Computed values

formula, symmetry, case, method, remark, result
BaSrS2, R-3m, at 300 K, r2SCAN+rVV10, -, "single-grain lattice thermal conductivity κl (a axis, 100 nm grain) 3.8 W/(m K); lattice thermal conductivity κL of an individual 100 nm crystallite along the b axis 3.8 W/(m K); grain-interior phonon thermal conductivity parallel to c at 100 nm grain size 3.3 W/(m K)"
BaNi2Sb2, I4/mmm, -, r²SCAN, -, electronic density of states N(EF) with SO coupling 0.55 per eV per atom
Tutton's salt K2Zn(SO4)2·6H2O, -, -, r2SCAN + SOC, -, SOC-corrected r2SCAN band gap 5.66 eV
BiMgPd, P63/mmc, -, r2SCAN+rVV10, -, ΔEf -0.27 eV atom⁻¹
scheelite-type IO4Rb, -, "Cl_O, Δμ from equilibrium with the host's decomposition products", r2SCAN with HSE06 band edges, -, formation energy at the VBM for charge state +1 -0.27 eV; formation energy at the VBM for charge state 0 2.28 eV; formation energy at the VBM for charge state -1 4.86 eV
PbS(100) (Fm-3m)/Al4CO4(010) (Cmc21), -, -, r2SCAN+rVV10 with HSE06 band edges, -, barrier height for holes going from PbS to Al4CO4 3.34 eV; barrier height for electrons going from Al4CO4 to PbS -1.43 eV
Au2Zn3, Cmcm, -, r²SCAN, -, resistivity–mean free path product along the worst axis 14.7 ×10⁻¹⁶ Ω m²
InSe3, P1, -, r2SCAN and r2SCAN+rVV10, signs depend on the cell's orientation, ionic contribution to the Pockels coefficient r11 1.46 pm/V; ionic contribution to the Pockels coefficient r22 -1.69 pm/V; ionic contribution to the Pockels coefficient r21 -2.32 pm/V; ionic contribution to the Pockels coefficient r42 1.48 pm/V; ionic contribution to the Pockels coefficient r32 -2.42 pm/V; ionic contribution to the Pockels coefficient r23 0.71 pm/V
CsKS3U, C2/c, -, r2SCAN+rVV10, -, mean Bader effective charge QB of Cs 0.82 e; mean Bader effective charge QB of K 0.81 e; mean Bader effective charge QB of U 2.05 e; mean Bader effective charge QB of S -1.23 e
ordered Mg0.25Zn0.75O, Cm, absolute temperature 300 K, r²SCAN, -, "single-grain lattice thermal conductivity κl (a axis, 100 nm grain) 12 W/(m K); lattice thermal conductivity κL of an individual 100 nm crystallite along the b axis 17 W/(m K); grain-interior phonon thermal conductivity parallel to c at 100 nm grain size 12 W/(m K)"
Ti3VIr2, P-3m1, -, r2SCAN + SOC, -, orbital moment of Ir for c-axis magnetisation 0.010 Bohr magnetons
NiAs-type BaO, -, "Vac_O, under the most favorable growth conditions for the defect", r2SCAN with HSE06 band edges, further charges may be stable, formation energy at the VBM for charge state +2 -4.71 eV; formation energy at the VBM for charge state +1 -2.57 eV; formation energy at the VBM for charge state 0 0.78 eV
As2InK2Li, Cmce, "(110) slab, 14.8 Å slab", GGA-PBEsol, -, surface EA 2.97 eV
InBiSi2O7, C2, -, GGA-PBEsol, -, calculated minimum direct band gap 3.480 eV
barium hexaferrite (BaFe12O19), -, -, r2SCAN+U shifted to the HSE06 gap, -, refractive index for 589 nm light polarised normal to the c axis 2.44; RI at 589 nm (along c) 2.34
AgGe2SbTe4, Fmm2, -, r2SCAN+rVV10, -, calculated Eg 0.00 eV
LiO4VZn, Imma, -, r2SCAN shifted to the HSE06 gap, -, "direct absorption onset at α = 1 μm⁻¹ 4.33 eV; calculated excess of the optical onset over the energy gap 0.07 eV; direct absorption onset at α = 10 μm⁻¹ 4.67 eV; α at 589 nm (direct transitions only) 0.00 per μm; ideal solar cell efficiency η (thickness L = 0.5 μm, direct absorption) 0.0 %"
La2Pt2O5, P42/m, -, r²SCAN, -, n(La 5d) per atom summed over filled states 1.2; La 5d-band center vs. VBM (occupied states) -3.63 eV; n(La 4f) per atom summed over filled states 0.2; La 4f-band center vs. VBM (occupied states) -2.45 eV; n(Pt 5d) per atom summed over filled states 8.3; Pt 5d-band center vs. VBM (occupied states) -2.40 eV
B3NTi3, Cmcm, -, r²SCAN, -, plasma frequency 2.95 eV; root mean square (RMS) electron velocity on the Fermi surface 3.32 ×10⁵ m/s; ρ0λ product 21.0 ×10⁻¹⁶ Ω m²; smallest intraband plasma frequency 2.33 eV; largest principal value of ωp 3.29 eV; figure of merit ρλ along the optimal transport axis 17.4 ×10⁻¹⁶ Ω m²
NaCuHg2F8, Cmmm, -, r²SCAN, -, me* 4.00 m_e
AgAu2Cl9K3, P-3m1, -, r2SCAN+rVV10, -, T_vis of a 10 nm film 90 %; width of the photon-energy range with hyperbolic dispersion 0.00 eV; average interband dielectric loss factor ε″ over the 800–2500 nm band 13
O4PbZr, P2/c, -, r²SCAN, -, ΔEf -2.32 eV atom⁻¹
ordered BaTe0.5S0.5, P63/mmc, -, r2SCAN+rVV10, -, mean Bader effective charge QB of Ba 1.43 e; mean Bader effective charge QB of Te -1.38 e; mean Bader effective charge QB of S -1.48 e
AgF7Na2Ti, Cm, -, GGA-PBEsol, doubtful: the cell and its end members may not have kept one structure, energy relative to the composition-weighted average of Ag3TiF7 and Na3TiF7 in their R3m forms 9.186 meV atom⁻¹
Cl12GePb5, C2/m, -, r2SCAN+rVV10, -, ΔEf -1.28 eV atom⁻¹
FeGeMo, F-43m, -, r²SCAN, -, ΔEf -0.05 eV atom⁻¹
HfO8W2, P213, "Nb_W, crystallographic site 4a located at 0.85, 0.85, 0.85", r2SCAN with HSE06 band edges, further charges may be stable, N_unpaired (q = 0) 1; N_unpaired (q = -1) 0.00
GeO4Zn2, R-3, -, r2SCAN+rVV10, -, atomisation energy per atom 4.46 eV atom⁻¹
S5Ta3, P1, -, r²SCAN, -, resistivity–mean free path product along the worst axis 647 ×10⁻¹⁶ Ω m²
PbNbO3, Pm-3m, -, GGA-PBEsol, -, ΔEf -2.05 eV atom⁻¹
"ZnTe0.9375S0.0625/MgSe heterostructure, coherently strained to (001)-oriented CdSe", -, -, HSE06 + SOC, -, barrier height for electrons going from ZnTe0.9375S0.0625 to MgSe -0.121 eV; barrier height for holes going from ZnTe0.9375S0.0625 to MgSe 1.625 eV; calculated band gap of ZnTe0.9375S0.0625 1.853 eV; calculated band gap of MgSe 3.356 eV
Ba2Np3S8, C2/m, -, r2SCAN+rVV10, -, ΔEf -2.02 eV atom⁻¹